Calculated properties

TlAgMoO$_{4}$ (P2$_{1}$/m)
functional: r²SCAN
electron effective mass m$_{n}$* (density of states): 1.8 m0
conduction-band effective DOS at room temperature: 6e+19 per cm³
energy of the next conduction band above the lowest one: 0.21 eV
m$_{h}$*: 1.6 m0
m*$_{DOS}$,h: 2.8 m0
effective density of states at the valence band edge at room temperature: 1.2e+20 per cm³

TaTi$_{3}$CN (Imm2)
functional: PET-OMAD-S (machine-learned potential)
shear modulus (VRH average): 104.1 GPa
modulus of elasticity (Hill average): 262.0 GPa
ν (Hill average): 0.259
speed of sound (longitudinal, polycrystalline): 6.529 km/s
transverse wave speed c$_{T}$ in a polycrystalline solid: 3.724 km/s
θ$_{D}$ from the mean sound velocity: 525.0 K

ordered Ba$_{0.5}$Sr$_{0.25}$Ca$_{0.25}$ (Cmmm)
functional: r²SCAN
Ba 5p electron count per atom (filled states): 6.0
Ba 5p-band center vs. E$_{F}$ (occupied states): -14.67 eV

Y$_{5}$Ag$_{4}$Ga (P4/mmm)
functional: r²SCAN
reflectivity at 450 nm: 39 %
reflectivity at 550 nm: 48 %
reflectivity at 633 nm: 52 %
reflectivity at 650 nm: 53 %